Simulation summary

| Compound | Symmetry | Method | Result |
|---|---|---|---|
| SrPdAu4 | F-43m, No. 216 | DFT (r2SCAN) | shortest Au–Au bond length 2.76 angstrom; Pd–Au nearest-neighbor distance 3.25 angstrom; Sr–Au nearest-neighbor distance 3.25 angstrom |
| SbH2Cl6 | C2/c | r2SCAN+rVV10 | H–Cl nearest-neighbor distance 1.30 angstrom; Sb–Cl nearest-neighbor distance 2.35 angstrom |